First-principles data

r2SCAN+rVV10 gives triclinic C30H28N2O14Zn3 (#2) an elastic constant (C44) of 13.7 GPa, an elastic constant (C55) of 14.7 GPa, an elastic constant (C66) of 9.5 GPa, an elastic constant (C14) of -1.2 GPa, an elastic constant (C15) of -1.5 GPa and an elastic constant (C16) of -4.4 GPa.